{"formula": "InBPSb", "sg": "P3m1", "xc": "PBEsol", "cell volume [Å³]": 85.40, "number of atoms in the cell": 4}
{"formula": "HoAgPb", "sg": "P6_3mc", "xc": "r2SCAN", "unit-cell volume (6 atoms) [Å³]": 146.3}
{"formula": "FeSi-type PtAl", "xc": "PBEsol", "unit-cell volume [Å³]": 115.4, "number of formula units Z": 4}
{"formula": "Ag2MgHgAs2S6", "sg": "P1", "xc": "PBEsol", "unit cell volume [Å³]": 250.8, "number of atoms in the cell": 12}